{"formula": "NaLa2CuS4", "sg": "Cmcm", "xc": "r2SCAN+rVV10 shifted to the HSE06 gap", "calculated onset above band gap [eV]": 0.29, "onset of direct absorption at 10 per μm [eV]": 3.55, "direct absorption at 589 nm [per μm]": 0.00, "efficiency of an ideal solar cell 0.5 μm thick by direct absorption [%]": 11.4}